First-principles data

HSE06 predicts that CrB-type yttrium monosilicide has a cell volume V of 172.3 Å³ and a number of formula units Z of 4.
MACE-MPA-0 (machine-learned potential) gives InHg2CuS4 [Cm, No. 8] a cell volume V (16 atoms) of 389.9 Å³.
r2SCAN+D3(BJ) predicts that SrSb2O4 [C2/m, No. 12] has a cell volume V (28 atoms) of 505.7 Å³ and a volume per atom of 18.06 Å³.
AM05 predicts that LuSr2AsO6 [C2/m, No. 12] has a cell volume V of 253.9 Å³ and a number of formula units Z of 2.
r²SCAN gives Zn12Cu9CaSr3N3 [P4mm, No. 99] a cell volume V (Z = 1) of 424.8 Å³ and a volume per atom of 15.17 Å³.
SevenNet-l3i5 (machine-learned potential) predicts that C3Si [Pmma, No. 51] (remark: doubtful: it relaxed to a cell whose proportions differ from the given one's by over 8%) has a cell volume V of 64.10 Å³ and a number of formula units Z of 2.
WC gives Ta2GeSe [Imm2, No. 44] a cell volume V (Z = 2) of 139.9 Å³.
LDA predicts that tantalum ditelluride (TaTe2) [Pa-3, No. 205] has a cell volume V of 309.0 Å³ and a number of atoms in the cell of 12.
SOGGA gives Zn3Au2La [P6/mmm, No. 191] a cell volume V of 110.5 Å³ and a number of atoms in the cell of 6.
PBE predicts that TaSbO5 [Pm, No. 6] has a cell volume V of 98.39 Å³ and a number of formula units Z of 1.
PBEsol gives zircon lutetium orthovanadate a cell volume V (24 atoms) of 304.7 Å³ and a volume per atom of 12.70 Å³.
r²SCAN predicts that Ag2CaSiSe4 [I-42m, No. 121] has a cell volume V (16 atoms) of 386.9 Å³ and a volume per atom of 24.18 Å³.
HSEsol predicts that CdNa2SiSe3S [Cm, No. 8] has a cell volume V of 360.4 Å³, a number of atoms in the cell of 16 and a volume per atom of 22.52 Å³.
PBEsol predicts that Ir3W [Pm-3m, No. 221] has a cell volume V (4 atoms) of 57.47 Å³.
PBEsol gives Mn4MoTi [F-43m, No. 216] a cell volume V of 291.2 Å³, a number of formula units Z of 4 and a volume per atom of 12.13 Å³.
PBE predicts that CaUN2 [I41/amd] has a cell volume V (16 atoms) of 238.4 Å³.
PET-MAD-S 1.6 (machine-learned potential) predicts that lithium gallium telluride (LiGaTe2) [R-3m, No. 166] has a cell volume V (hexagonal axes, 12 atoms) of 295.8 Å³ and a volume per atom of 24.65 Å³.
r²SCAN gives ZnMg3Ba2 [R-3m, No. 166] a cell volume V (hexagonal axes) of 570.4 Å³ and a number of formula units Z of 3.
PBEsol predicts that CrRbKF6 [F-43m, No. 216] (remark: doubtful) has a cell volume V of 577.5 Å³ and a number of atoms in the cell of 36.
MACE-MPA-0 (machine-learned potential) gives Pb3N2P2 [Pm, No. 6] (remark: doubtful: it relaxed to a cell whose proportions differ from the given one's by over 8%) a cell volume V of 324.0 Å³ and a number of formula units Z of 2.
LDA predicts that Cs2SeI4 [I4/mmm, No. 139] has a cell volume V of 636.7 Å³ and a number of atoms in the cell of 14.
r2SCAN+rVV10 predicts that rhodium oxyhydroxide (RhO(OH)) [R3m, No. 160] has a cell volume V (hexagonal axes) of 110.0 Å³ and a number of formula units Z of 3.
MACE-MPA-0 (machine-learned potential) predicts that Mg2Pb3S5 [I4/mmm, No. 139] has a cell volume V (20 atoms) of 480.7 Å³.
r²SCAN gives V3Cr3C [Fd-3m] a cell volume V of 1281 Å³ and a number of atoms in the cell of 112.